DFT results

trigonal In2AlN2Sb (space group P3m1, no. 156) by PET-MAD-S 1.6 (machine-learned potential) => unit-cell volume (Z = 1) 110.9 Å³, volume per atom 18.49 Å³
tetragonal La3AgN3 (space group P4/mmm, no. 123) by PET-OMat-S (machine-learned potential) => unit-cell volume (7 atoms) 131.5 Å³